MgMoTeO6 (P312) by HSEsol => lowest ω_opt(Γ) (< 0 if imaginary) -232.1 cm^-1
Au2V (Immm) by PET-OMat-S (machine-learned potential) (remark: not the ground state; doubtful: it relaxed to a cell whose proportions differ from the given one's by over 8%) => lowest ω_opt(Γ) (< 0 if imaginary) 114.7 cm^-1
YInSc2N4 (R-3m) by DFT (PBEsol) => lowest ω_opt(Γ) (< 0 if imaginary) 96.29 cm^-1, mean clamped-ion dielectric constant 10.19, mean long-wavelength refractive index 3.192
PbHgAg2S2Te2 (Fmm2) by DFT (r2SCAN) => lowest ω_opt(Γ) (< 0 if imaginary) 21.19 cm^-1
lead metatantalate (PbTa2O6) (P4/mmm), uniaxially strained by +1.5% along [001] by DFT (PBEsol) => lowest ω_opt(Γ) (< 0 if imaginary) -43.32 cm^-1, mean clamped-ion dielectric constant 6.096, mean long-wavelength refractive index 2.469, double refraction (ne − no) -0.086
double perovskite barium lutetium tantalate by DFT (LDA) => lowest ω_opt(Γ) (< 0 if imaginary) -85.77 cm^-1
3R-niobium diselenide, -1.5% [11-20] uniaxial strain, lateral dimensions fixed by r2SCAN+D3(BJ) => lowest ω_opt(Γ) (< 0 if imaginary) 135.7 cm^-1
ordered SnSe0.5S1.5 (R-3m), -2.4% biaxial strain parallel to (0001) by DFT (r2SCAN) => lowest ω_opt(Γ) (< 0 if imaginary) 58.15 cm^-1